phonons alone in PBEsol, with the spins held in order, at 300 K gives FeCo2 [I4/mmm] a phonon-limited electrical resistivity at 300 K of 2.54 uOhm cm and an electron MFP for e-ph scattering ℓe-ph(300 K) of 55.2 nm.
phonons alone in r2SCAN, at 300 K gives AlRu2Ca2 [Immm] (spin-orbit: if heavy) a phonon-limited electrical resistivity at 300 K of 16.63 uOhm cm and an electron MFP at 300 K of 9.7 nm.